crystal	space group	method	result
La5Au2Bi	I4/mcm	r²SCAN	plasma frequency 2.17 eV; rms Fermi velocity 2.47 ×10⁵ m/s; resistivity times mean free path 27.7 ×10⁻¹⁶ Ω m²; lowest plasma frequency 1.80 eV; highest plasma frequency 2.34 eV; resistivity times mean free path along best axis 24.4 ×10⁻¹⁶ Ω m²
Zr3Pd2Zn	P4mm	r²SCAN	plasma frequency 3.06 eV; rms Fermi velocity 3.36 ×10⁵ m/s; resistivity times mean free path 19.8 ×10⁻¹⁶ Ω m²; lowest plasma frequency 2.38 eV; highest plasma frequency 3.35 eV; resistivity times mean free path along best axis 16.5 ×10⁻¹⁶ Ω m²
Ca2Au6Al3	R-3c	r²SCAN	plasma frequency 3.54 eV; rms Fermi velocity 5.23 ×10⁵ m/s; resistivity times mean free path 22.4 ×10⁻¹⁶ Ω m²; lowest plasma frequency 3.54 eV; highest plasma frequency 3.55 eV; resistivity times mean free path along best axis 22.2 ×10⁻¹⁶ Ω m²
Sr2Au15In2	R-3m	r²SCAN	plasma frequency 4.40 eV; rms Fermi velocity 6.31 ×10⁵ m/s; resistivity times mean free path 17.4 ×10⁻¹⁶ Ω m²; lowest plasma frequency 3.98 eV; highest plasma frequency 5.15 eV; resistivity times mean free path along best axis 13.6 ×10⁻¹⁶ Ω m²
Ti6PtC4	Cmcm	r²SCAN	plasma frequency 2.99 eV; rms Fermi velocity 3.50 ×10⁵ m/s; resistivity times mean free path 21.2 ×10⁻¹⁶ Ω m²; lowest plasma frequency 1.70 eV; highest plasma frequency 4.21 eV; resistivity times mean free path along best axis 11.1 ×10⁻¹⁶ Ω m²
HfTa6Mo2	C2/m	r²SCAN	plasma frequency 5.06 eV; rms Fermi velocity 4.32 ×10⁵ m/s; resistivity times mean free path 8.71 ×10⁻¹⁶ Ω m²; lowest plasma frequency 3.62 eV; highest plasma frequency 6.82 eV; resistivity times mean free path along best axis 4.87 ×10⁻¹⁶ Ω m²
Au8Sn	Immm	r²SCAN	plasma frequency 6.89 eV; rms Fermi velocity 10.4 ×10⁵ m/s; resistivity times mean free path 11.1 ×10⁻¹⁶ Ω m²; lowest plasma frequency 6.72 eV; highest plasma frequency 7.21 eV; resistivity times mean free path along best axis 9.94 ×10⁻¹⁶ Ω m²
Ca2Au7Al12	P-3	r²SCAN	plasma frequency 4.48 eV; rms Fermi velocity 6.62 ×10⁵ m/s; resistivity times mean free path 17.3 ×10⁻¹⁶ Ω m²; lowest plasma frequency 4.16 eV; highest plasma frequency 5.07 eV; resistivity times mean free path along best axis 13.6 ×10⁻¹⁶ Ω m²
Y5Cu2Sb	I4/mcm	r²SCAN	plasma frequency 2.15 eV; rms Fermi velocity 2.21 ×10⁵ m/s; resistivity times mean free path 25.4 ×10⁻¹⁶ Ω m²; lowest plasma frequency 2.01 eV; highest plasma frequency 2.40 eV; resistivity times mean free path along best axis 21.6 ×10⁻¹⁶ Ω m²
Y2RhIr	Fm-3m	r²SCAN	plasma frequency 3.96 eV; rms Fermi velocity 5.67 ×10⁵ m/s; resistivity times mean free path 19.4 ×10⁻¹⁶ Ω m²
ScMgHf	P4/nmm	r²SCAN	plasma frequency 3.17 eV; rms Fermi velocity 3.61 ×10⁵ m/s; resistivity times mean free path 19.1 ×10⁻¹⁶ Ω m²; lowest plasma frequency 1.80 eV; highest plasma frequency 3.67 eV; resistivity times mean free path along best axis 14.1 ×10⁻¹⁶ Ω m²
Sc4SnGe2	I-42d	r²SCAN	plasma frequency 0.87 eV; rms Fermi velocity 2.01 ×10⁵ m/s; resistivity times mean free path 180 ×10⁻¹⁶ Ω m²; lowest plasma frequency 0.81 eV; highest plasma frequency 0.97 eV; resistivity times mean free path along best axis 138 ×10⁻¹⁶ Ω m²
Mg6Rh2Pt	P42/mnm	r²SCAN	plasma frequency 4.43 eV; rms Fermi velocity 5.26 ×10⁵ m/s; resistivity times mean free path 14.4 ×10⁻¹⁶ Ω m²; lowest plasma frequency 4.19 eV; highest plasma frequency 4.54 eV; resistivity times mean free path along best axis 13.8 ×10⁻¹⁶ Ω m²
YNi2In4	Pnma	r²SCAN	plasma frequency 4.05 eV; rms Fermi velocity 5.40 ×10⁵ m/s; resistivity times mean free path 17.1 ×10⁻¹⁶ Ω m²; lowest plasma frequency 2.35 eV; highest plasma frequency 5.66 eV; resistivity times mean free path along best axis 9.08 ×10⁻¹⁶ Ω m²
Rb2BaInAs2	Pmc21	r2SCAN+rVV10	plasma frequency 1.67 eV; rms Fermi velocity 3.99 ×10⁵ m/s; resistivity times mean free path 72.2 ×10⁻¹⁶ Ω m²; lowest plasma frequency 0.44 eV; highest plasma frequency 2.50 eV; resistivity times mean free path along best axis 32.8 ×10⁻¹⁶ Ω m²
CaEu3V4O12	Pm	r2SCAN+U	plasma frequency 0.56 eV; rms Fermi velocity 0.41 ×10⁵ m/s; resistivity times mean free path 82.0 ×10⁻¹⁶ Ω m²; lowest plasma frequency 0.12 eV; highest plasma frequency 0.77 eV; resistivity times mean free path along best axis 49.2 ×10⁻¹⁶ Ω m²
Sr2Ir	C2/m	r²SCAN	plasma frequency 2.63 eV; rms Fermi velocity 4.15 ×10⁵ m/s; resistivity times mean free path 30.7 ×10⁻¹⁶ Ω m²; lowest plasma frequency 2.14 eV; highest plasma frequency 3.37 eV; resistivity times mean free path along best axis 18.8 ×10⁻¹⁶ Ω m²
MnGa	I41/amd	r²SCAN	plasma frequency 4.96 eV; rms Fermi velocity 6.70 ×10⁵ m/s; resistivity times mean free path 16.2 ×10⁻¹⁶ Ω m²; lowest plasma frequency 3.43 eV; highest plasma frequency 5.57 eV; resistivity times mean free path along best axis 13.7 ×10⁻¹⁶ Ω m²
Hf4Ru7Si6	Im-3m	r²SCAN	plasma frequency 1.17 eV; rms Fermi velocity 1.41 ×10⁵ m/s; resistivity times mean free path 53.8 ×10⁻¹⁶ Ω m²
La2MgNi4Ga3	P-4m2	r²SCAN	plasma frequency 3.99 eV; rms Fermi velocity 3.82 ×10⁵ m/s; resistivity times mean free path 12.5 ×10⁻¹⁶ Ω m²; lowest plasma frequency 3.01 eV; highest plasma frequency 4.41 eV; resistivity times mean free path along best axis 10.0 ×10⁻¹⁶ Ω m²
La2NiAu3Ge4	P-4m2	r²SCAN	plasma frequency 4.19 eV; rms Fermi velocity 5.51 ×10⁵ m/s; resistivity times mean free path 16.4 ×10⁻¹⁶ Ω m²; lowest plasma frequency 3.42 eV; highest plasma frequency 4.53 eV; resistivity times mean free path along best axis 13.9 ×10⁻¹⁶ Ω m²
PdAu2Sn4	R-3m	r²SCAN	plasma frequency 6.17 eV; rms Fermi velocity 8.66 ×10⁵ m/s; resistivity times mean free path 12.4 ×10⁻¹⁶ Ω m²; lowest plasma frequency 5.56 eV; highest plasma frequency 6.46 eV; resistivity times mean free path along best axis 11.3 ×10⁻¹⁶ Ω m²
ZrCrB	P4/nmm	r²SCAN	plasma frequency 4.20 eV; rms Fermi velocity 3.81 ×10⁵ m/s; resistivity times mean free path 12.1 ×10⁻¹⁶ Ω m²; lowest plasma frequency 2.85 eV; highest plasma frequency 4.73 eV; resistivity times mean free path along best axis 9.43 ×10⁻¹⁶ Ω m²
HfAuGa	P-6m2	r²SCAN	plasma frequency 2.47 eV; rms Fermi velocity 3.62 ×10⁵ m/s; resistivity times mean free path 37.9 ×10⁻¹⁶ Ω m²; lowest plasma frequency 2.09 eV; highest plasma frequency 2.64 eV; resistivity times mean free path along best axis 35.6 ×10⁻¹⁶ Ω m²